formula & space group & method & result \\
\hline
InAl2P3 & Cc, no. 9 & PET-OMAD-S (machine-learned potential) & conventional cell volume 526.3 Å³; number of atoms in the cell 24; volume per atom 21.93 Å³ \\
Ba2NCl & R-3m, no. 166 & GGA-PBEsol & conventional cell volume (hexagonal axes, 12 atoms) 320.9 Å³; volume per atom 26.74 Å³ \\
AlSb (aluminum antimonide) & P4/nmm, no. 129 & rev-vdW-DF2 & conventional cell volume 92.27 Å³; number of atoms in the cell 4; volume per atom 23.07 Å³ \\
NaLaTi2O6 (sodium lanthanum titanate) & P4/mmm, no. 123 & MACE-MPA-0 (machine-learned potential) & conventional cell volume (Z = 1) 119.6 Å³ \\
Al7As2Sb5 & R3m, no. 160 & DFT-LDA & conventional cell volume (hexagonal axes, Z = 3) 1118 Å³ \\
AgLiCu2Te2 & P-3m1, no. 164 & GGA-PBEsol & conventional cell volume 111.6 Å³; number of atoms in the cell 6 \\
Sb2O3 & P63mc & PET-OMAD-S (machine-learned potential) & conventional cell volume (20 atoms) 273.6 Å³ \\
Na2CrO3 & C2/c, no. 15 & r2SCAN+U & conventional cell volume (24 atoms) 305.5 Å³; volume per atom 12.73 Å³ \\
Ti3VC2Sn2 & P3m1, no. 156 & GGA-PBEsol & conventional cell volume 113.4 Å³; number of formula units Z 1 \\
Mg2STe & I-42d & GGA-PBEsol & conventional cell volume (16 atoms) 438.4 Å³ \\
LiZrNO & Pmmn, no. 59 & HSE06 hybrid DFT & conventional cell volume 86.88 Å³; number of atoms in the cell 8; volume per atom 10.86 Å³ \\
AgHgCdInS4 & I-4, no. 82 & r2SCAN+rVV10 & conventional cell volume 396.3 Å³; number of atoms in the cell 16 \\
Hf4Zr2SiGeO16 & P-4m2, no. 115 & r2SCAN meta-GGA & conventional cell volume 291.9 Å³; number of formula units Z 1 \\
K2TiCl6 (potassium hexachlorotitanate) & P-3m1, no. 164 & r2SCAN meta-GGA & conventional cell volume 235.5 Å³; number of atoms in the cell 9 \\
NiSn & P63/mmc, no. 194 & HSE06 hybrid DFT & conventional cell volume 67.59 Å³; number of atoms in the cell 4 \\
CdHg2Mn2O5 & R3m, no. 160 & CHGNet 0.3.0 (machine-learned potential) & conventional cell volume (hexagonal axes, Z = 3) 493.4 Å³; volume per atom 16.45 Å³ \\
LiO (lithium peroxide) & P-6m2, no. 187 & PET-OMat-S (machine-learned potential) & conventional cell volume 34.17 Å³; number of atoms in the cell 4 \\
In4As2PSb & I-4, no. 82 & GFN1-xTB (tight binding) & conventional cell volume 465.4 Å³; number of formula units Z 2 \\
Pt2Cm2O7 & Fd-3m & r2SCAN meta-GGA & conventional cell volume 1120 Å³; number of atoms in the cell 88; volume per atom 12.73 Å³ \\
CsCuO & Cmcm, no. 63 & GGA-PBE & conventional cell volume (Z = 4) 334.2 Å³ \\
K3MoO4 & Pnma & r2SCAN+U & conventional cell volume 591.7 Å³; number of formula units Z 4 \\
SrNbO2 & R-3, no. 148 & r2SCAN meta-GGA & conventional cell volume (hexagonal axes) 1089 Å³; number of formula units Z 18 \\
V4GeTe8 & F-43m, no. 216 & SevenNet-l3i5 (machine-learned potential) & conventional cell volume 1401 Å³; number of atoms in the cell 52 \\
Ca2MgRh2 & P4/mbm & r2SCAN meta-GGA & conventional cell volume 212.4 Å³; number of atoms in the cell 10 \\